Computed values

Crystal  Space group  Functional  Result
Hg₈Cd₂Se₃STe₆  Pm  PET-MAD-S 1.6 (machine-learned potential)  cell volume 654.3 Å³; number of formula units Z 1
Tl₃Pd₂  P3̄m1  r2SCAN-L  cell volume V 114.9 Å³; number of formula units Z 1
TaNi2Rh  Amm2  r²SCAN  volume of the conventional unit cell (16 atoms) 206.2 Å³
ScH₂I  P2₁/c  r²SCAN  conventional cell volume 306.1 Å³; number of atoms in the cell 16
NaCl-type cesium iodide  -  r2SCAN+rVV10  volume of the conventional unit cell 452.0 Å³; number of formula units Z 4; volume per atom 56.50 Å³
copper(II) oxide  P4/nmm  optB88-vdW  unit cell volume (Z = 2) 48.25 Å³
CaInO2Br  C2/m  r²SCAN  volume of the conventional unit cell (Z = 4) 380.1 Å³; volume per atom 19.01 Å³
GaCu  P6/mmm  r²SCAN  volume of the conventional unit cell 90.18 Å³; number of formula units Z 3
Cr₂YLuO₈  I4̄m2  r2SCAN+U  volume of the unit cell (Z = 2) 308.9 Å³
Pt₇W  I4/mmm  EAM (force field)  volume of the conventional unit cell (Z = 2) 246.7 Å³
Al₁₂Mg₁₆Th  I4̄3m  r²SCAN  unit-cell volume 1164 Å³; number of formula units Z 2
divanadium carbide  P3̄m1  optB88-vdW  unit-cell volume 32.81 Å³; number of formula units Z 1